Calculated properties

In2Al2As3Bi (space group R3m) by PET-MAD-S 1.6 (machine-learned potential) => K0 56 GPa
C16H15Br3S2 (space group P-1) by HSE => theoretical direct gap Eg^dir 3.41 eV, theoretical band gap in the presence of spin-orbit coupling 3.41 eV
Mn2Rh3Si (space group Cmmm) by r²SCAN => free-carrier plasma frequency 3.67 eV, √⟨v_F²⟩ 5.59 ×10⁵ m/s, interconnect figure of merit ρλ 22.1 ×10⁻¹⁶ Ω m², min. plasma freq. 2.96 eV, highest plasma frequency ωp in any direction 4.05 eV, best-axis ρλ 18.3 ×10⁻¹⁶ Ω m²
marcasite-type ruthenium diphosphide (space group Pnnm) by r2SCAN + spin-orbit coupling (remark: The undoped crystal's own electrons and holes change the coefficient by 10 μV/K or more up to 10¹⁸ per cm³ at 600 K and up to 10¹⁹ at 900 K, and the second set's often at heavier doping and lower temperature too. Those values hang on the gap, and on giving electrons and holes the same relaxation time. r2SCAN usually makes a gap too narrow. HSE06 gives these bands a gap of 1.05 eV) => undoped electrical conductivity over relaxation time along the c axis at 300 K 2e-05 ×10¹⁸ per Ω m s, undoped electrical conductivity over relaxation time along the c axis at 600 K 0.024 ×10¹⁸ per Ω m s, undoped electrical conductivity over relaxation time along the c axis at 900 K 0.34 ×10¹⁸ per Ω m s
Ti4O (space group Pm-3m) by TM => volume per atom 14.3 Å3/atom
MnSc2S4 (space group C2/m), temp. 300 K by r²SCAN => 50% thermal conductivity accumulation frequency at 100 nm grain size 85 cm^-1, 90% thermal conductivity accumulation frequency at 100 nm grain size 256 cm^-1
fcc Pt(110) contact on monoclinic Bi2In4S9(001) by r2SCAN+rVV10 with HSE06 band edges (remark: this method failed a lab check: a barrier's change between two metals on one substrate) => p-type Schottky barrier height 1.46 eV
GaS (space group R-3m), electrons by HSE06 + spin-orbit coupling => absolute Seebeck coefficient S(T = 900 K) at doping level N = 1e+18 cm⁻³ -684 μV/K, absolute Seebeck coefficient S(T = 900 K) at doping level N = 1e+19 cm⁻³ -486 μV/K, absolute Seebeck coefficient S(T = 900 K) at doping level N = 1e+20 cm⁻³ -291 μV/K, absolute Seebeck coefficient S(T = 900 K) at doping level N = 1e+21 cm⁻³ -125 μV/K